Computed values

At the optPBE-vdW level, HgPRb [P4/nmm] shows a cell volume of 175.5 Å³ and a number of formula units Z of 2.
According to r2SCAN meta-GGA, C4O4Sr [C2/c] has a volume of the unit cell of 494.3 Å³ and a number of atoms in the cell of 36.